compound, symmetry, theory, ⟨d⟩ from the Sc site to its 5 NNs [Å]
ScInSb₂Se₂Te₄, Pm, r²SCAN+D3(BJ), 2.818